AM05 gives cadmium iron copper oxide (Cd3FeCu2O6) in #12 a unit-cell volume of 277.8 Å³ and a number of atoms in the cell of 24. PET-OMat-S (machine-learned potential) gives Hg2MgSeTe2 in Cm a unit-cell volume (12 atoms) of 405.5 Å³ and a volume per atom of 33.80 Å³. DFT (PBEsol) predicts that BeSeO in #198 has a unit-cell volume of 134.4 Å³ and a number of formula units Z of 4. DFT (PBEsol) gives the Ti-Co compound TiCo in #187 a unit-cell volume of 25.89 Å³, a number of formula units Z of 1 and a volume per atom of 12.94 Å³. DFT (PBEsol) gives lead tin sulfide (Pb5SnS6) in #123 a unit-cell volume of 304.2 Å³ and a number of formula units Z of 1. DFT (PBEsol) predicts that cadmium iron silicide (Cd2Fe3Si) in #166 has a unit-cell volume (hexagonal axes) of 247.8 Å³ and a number of atoms in the cell of 18. DFT (r2SCAN) predicts that barium copper gallium phosphide (BaCuGaP2) in #14 has a unit-cell volume of 1226 Å³ and a number of atoms in the cell of 60. MACE-MPA-0 (machine-learned potential) gives NiPdAu2In8 in I4/mmm a unit-cell volume (24 atoms) of 552.8 Å³.